Q: What does r2SCAN give for tetragonal vanadium silicide (V₄Si) (#115)?
A: The unit cell volume is 516.4 Å³ and the number of atoms in the cell is 40.

Q: What does r²SCAN+rVV10 give for tetragonal TcN₂Cl₄ (#87)?
A: The unit cell volume is 301.6 Å³, the number of atoms in the cell is 14 and the volume per atom is 21.54 Å³.